DFT results

At the Boltzmann equation in the hybrid HSE06, with O's mass set to 64 level, MgCrVO₄ (Imma, no. 74) (temperature: 300, grain: 50, mass of: O, mass: 64.0) shows an average fractional linewidth Γ/ω at T = 300 K from the HSE06 phonon BTE with a fictitious mass for one atomic species of 0.97 %, a proportion of lattice thermal conductivity due to interband phonon tunnelling at 300 K (Boltzmann transport, HSE06, modified mass for one element) of 2.32 %, a four-phonon scattering fraction for heat-carrying phonons at 300 K (BTE, HSE06, one element's mass changed) of 2.9 % and a Λ_50% of κ_L accumulation (300 K, BTE, HSE06, one element's mass changed) of 74.9 nm.